Mn5Pd6In (P2/m, no. 10); r2SCAN meta-GGA; shortest Mn–Pd distance 2.70 angstrom; shortest Pd–In distance 2.76 angstrom
LiNb3O8 (Cmcm), electrons; HSE06 with spin–orbit coupling; maximum S²σ/τ at 300 K 8.7 ×10¹⁰ W/(m K² s); maximum S²σ/τ at 600 K 20 ×10¹⁰ W/(m K² s); maximum S²σ/τ at 900 K 29 ×10¹⁰ W/(m K² s)
RaZnAm2S5 (I4/mcm, no. 140); r2SCAN meta-GGA; spontaneous magnetization 0.66 T; P(EF) 100 %
(11-20) ordered CdTe0.2S0.8 surface (R3m, no. 160), top layer Cd5TeS4, then Cd5TeS4; r2SCAN+rVV10; outward shift δz of outer Te atoms with respect to mid-slab 0.82 angstrom
BaMg(CO3)2 (R-3m, no. 166); r2SCAN meta-GGA; density of states effective mass for electrons 0.94 m_e; effective density of states in the conduction band at 300 K 2.3e+19 per cm³; energy offset of the second conduction band from the first 0.07 eV; hole effective mass mh* 1.9 m_e; DOS effective mass m*_DOS (holes) 2.4 m_e; effective density of states for holes at T = 300 K 9.2e+19 per cm³
RbMgSn (C2/m); r2SCAN shifted to the HSE06 gap; n (λ = 589 nm, E at 17° to c) 3.73; refractive index at 589 nm in a direction 23° from the a axis 4.26; nb(589 nm) 4.08
VBr4 (P-42m, no. 111); r2SCAN+U+rVV10; density of states effective mass for electrons 4.1 m_e; effective density of states in the conduction band at 300 K 2.1e+20 per cm³; energy of the next same-spin conduction band above the lowest conduction band 0.76 eV; hole effective mass mh* 4.6 m_e; DOS effective mass m*_DOS (holes) 4.2 m_e; effective density of states for holes at T = 300 K 2.2e+20 per cm³
Sr2RuPtIn4 (Amm2); r2SCAN meta-GGA; ρλ figure of merit along the worst transport axis 34.1 ×10⁻¹⁶ Ω m²